First-principles data

MACE-MPA-0 (machine-learned potential) predicts that MgAgCu2 (#119) has a volume of the conventional unit cell of 120.1 Å³, a number of atoms in the cell of 8 and a volume per atom of 15.01 Å³.
vdW-DF-C09 predicts that ZrTiBr3Cl3 (#157) has a cell volume V of 202.3 Å³ and a number of formula units Z of 1.
r²SCAN-L gives B4N3P (P3m1) a unit-cell volume of 58.10 Å³, a number of atoms in the cell of 8 and a volume per atom of 7.263 Å³.
GGA-PBEsol gives Cu3In2Sn3 (#166) a cell volume V (hexagonal axes, 24 atoms) of 483.5 Å³.
GGA-PBEsol predicts that Ca2NdRuO6 (#225) (remark: doubtful) has a cell volume V of 538.8 Å³, a number of formula units Z of 4 and a volume per atom of 13.47 Å³.
r²SCAN+rVV10 predicts that Tl3Dy2AcTe6 (C2/m) has a unit cell volume of 859.7 Å³ and a number of atoms in the cell of 24.
r²SCAN+rVV10 predicts that CaSn2I6 (#166) has a unit-cell volume (hexagonal axes) of 1096 Å³, a number of atoms in the cell of 27 and a volume per atom of 40.61 Å³.
SevenNet-l3i5 (machine-learned potential) gives PdSe (#194) a unit cell volume (Z = 2) of 75.87 Å³.
PET-MAD-S 1.6+D3(BJ) (machine-learned potential) predicts that ordered W0.5Mo0.5SeTe (#156) has a cell volume of 136.8 Å³, a number of atoms in the cell of 6 and a volume per atom of 22.80 Å³.
MACE-MPA-0 (machine-learned potential) gives ordered HfSn0.5Si0.5O4 (#119) a cell volume V of 294.6 Å³ and a number of atoms in the cell of 24.
r²SCAN+U predicts that Hg2Be2V2F13 (#2) has a cell volume V of 547.2 Å³ and a number of atoms in the cell of 19.
r²SCAN gives HfTaSi (#46) a unit cell volume (Z = 4) of 205.4 Å³ and a volume per atom of 17.11 Å³.
rMS-RPBEl predicts that HgZn3S4 (#8) has a unit cell volume of 347.3 Å³ and a number of formula units Z of 2.
GGA-PBE predicts that TiMo7 (#10) has a cell volume (8 atoms) of 126.3 Å³.
GGA-PBEsol predicts that Zr6GaSi (#187) has a volume of the unit cell of 156.6 Å³, a number of atoms in the cell of 8 and a volume per atom of 19.58 Å³.
r²SCAN gives CaMnGe (#129) a unit cell volume (Z = 2) of 128.2 Å³.
CHGNet 0.3.0 (machine-learned potential) gives Ruddlesden-Popper Sr2SnO4 (I4/mmm) a volume of the conventional unit cell (Z = 2) of 215.0 Å³.
revPBE gives PdNi3Ge2Si2 (Pm) a unit-cell volume (Z = 1) of 112.2 Å³.
PET-OMat-S (machine-learned potential) gives FeGa2Al6 (#189) a cell volume (9 atoms) of 143.5 Å³ and a volume per atom of 15.94 Å³.
r²SCAN predicts that Fe2Co5Ni5 (#25) has a conventional cell volume of 129.8 Å³ and a number of formula units Z of 1.
r²SCAN gives BaCu2SnS4 (I222) a cell volume V (16 atoms) of 390.1 Å³ and a volume per atom of 24.38 Å³.
r²SCAN predicts that AgIrF5 (#15) has a conventional cell volume of 413.6 Å³, a number of atoms in the cell of 28 and a volume per atom of 14.77 Å³.
GGA-PBE predicts that Ca2Fe3Ge2 (Pmma) has a cell volume V of 264.3 Å³ and a number of formula units Z of 2.
HSE predicts that YAgO2 (R-3m) has a volume of the unit cell (hexagonal axes) of 198.1 Å³ and a number of atoms in the cell of 12.
GGA-PBEsol predicts that Y3N2 (#164) has a cell volume of 89.55 Å³ and a number of atoms in the cell of 5.
GGA-PBE predicts that AcSi2 (P6/mmm) has a volume of the unit cell (3 atoms) of 71.01 Å³.
GGA-PBEsol predicts that NiPt (#221) has a unit-cell volume of 25.50 Å³, a number of atoms in the cell of 2 and a volume per atom of 12.75 Å³.
PET-OMAD-S (machine-learned potential) predicts that MgGePN (#24) has a unit cell volume of 256.9 Å³ and a number of formula units Z of 4.
optB88-vdW gives Ni3In2Bi2 (#12) a unit cell volume (14 atoms) of 292.2 Å³.
r²SCAN+rVV10 gives La2CoNiO6 (R-3) a unit cell volume (hexagonal axes) of 336.8 Å³ and a number of formula units Z of 3.
r²SCAN gives Cd2Zn3Se4Te (#160) a unit cell volume (hexagonal axes) of 785.9 Å³, a number of formula units Z of 3 and a volume per atom of 26.20 Å³.
SevenNet-l3i5 (machine-learned potential) gives In2Al3As3P2 (#160) a unit cell volume (hexagonal axes) of 743.9 Å³ and a number of formula units Z of 3.